Computed values

Crystal & Symmetry & System & Theory & Relative total energy ΔE in the α-NaFeO2 structure [meV per atom] \\
\hline
copper mercury telluride CuHgTe2 & I-42d, tetragonal & type: NaFeO2 & DFT (r2SCAN) & 120 \\